Calculated properties

- SiS2 [P21/c]: HSE06+D3 conventional cell volume 536.6 Å³, number of formula units Z 8
- ZrNbN2 [P-6m2]: GGA-PBE conventional cell volume 45.46 Å³, number of atoms in the cell 4
- GaSO3Cl2F [P-1]: r2SCAN+rVV10 conventional cell volume 309.3 Å³, number of atoms in the cell 16
- Ti$_3$P [P4$_2$/n]: r²SCAN conventional cell volume (Z = 8) 491.5 Å³, volume per atom 15.36 Å³
- Ga$_4$B$_2$As$_5$Sb [P3m1]: GGA-PBEsol conventional cell volume 245.7 Å³, number of atoms in the cell 12
- Cd3ZnTe3Se [Cm]: PET-OMat-S (machine-learned potential) conventional cell volume (16 atoms) 525.8 Å³, volume per atom 32.86 Å³
- Ba2TeSe [Pmmn]: r2SCAN+rVV10 conventional cell volume 316.6 Å³, number of formula units Z 2
- Rb$_2$AuInBr$_6$ [P1]: r2SCAN+rVV10 conventional cell volume 329.8 Å³, number of formula units Z 1, volume per atom 32.98 Å³